r2SCAN predicts that gadolinium rhodium silicide (GdRhSi) [Pnma, #62] (remark: the magnetic order is undecided) has a net magnetization of 2.42 μ_B/atom.
r2SCAN+D4 predicts that the point defect v_Cd^{0} in spinel cadmium indate [Fd-3m, #227] (28 atoms per supercell) has a calculated widest band gap in the vicinity of the Fermi level of 1.115 eV and a calculated HOMO-LUMO gap of 0.223 eV.
PBE predicts that GeTiO4 [F-43m] has a static relative permittivity of 5.3.
r2SCAN+U predicts that cesium rubidium chromium fluoride (CsRbCr2F6) [I422, #97] has an atomic volume of 16.1 Å³/atom.